DFT results

formula & symmetry & system & method & result \\
\hline
tetragonal ScRh3 & I4/mmm & - & DFT (r2SCAN) & ρλ product along the least favorable axis 21.3 ×10⁻¹⁶ Ω m² \\
monoclinic Y2In2Se5S & Cm & -4.5% uniaxial strain along [001] & r2SCAN+D3(BJ) & softest optical mode frequency at q = 0 (negative if unstable) 23.53 cm-1 \\
tetragonal RhPd2Zn3 & P4/mmm & - & DFT (r2SCAN) & ⟨V_Bader⟩(Rh) 16.3 Å3; ⟨V_Bader⟩(Pd) 16.6 Å3; ⟨V_Bader⟩(Zn) 10.9 Å3 \\
orthorhombic YCu2 & Imma & (1 2 1) surface plane & DFT (r2SCAN) & E_vac − EF 3.4 eV \\